Calculated properties

formula	symmetry	functional	result
KMnO2	P2/c	MACE-MPA-0 (machine-learned potential)	unit cell volume 111.5 Å³; number of atoms in the cell 8; volume per atom 13.93 Å³
Ba3AsAt3	P21/m	r2SCAN	unit cell volume (Z = 2) 689.6 Å³
InSiSe3	P-31m	vdW-DF3-opt2	unit cell volume (10 atoms) 248.5 Å³
full-Heusler Li2NaSb	-	PET-OMAD-S+D3(BJ) (machine-learned potential)	unit cell volume (Z = 4) 284.8 Å³